DFT results

r2SCAN gives PdRhSb4 (P2_1/c) a distance to the convex hull of 63 meV/atom, a cohesive energy (E_coh) of 3.66 eV atom⁻¹, a DOS at EF of 0.48 per eV per atom, an unenhanced Sommerfeld coefficient γ of 6.78 mJ/(mol K²), a density of 8.50 g/cc and a formation energy with SOC of -0.372 eV atom⁻¹.
r2SCAN predicts that Mo2Ti4Si3C3 (C2/c) has a distance to the convex hull of 122 meV/atom, a cohesive energy (E_coh) of 6.24 eV atom⁻¹, a DOS at EF of 0.47 per eV per atom, an unenhanced Sommerfeld coefficient γ of 13.2 mJ/(mol K²) and a density of 5.47 g/cc.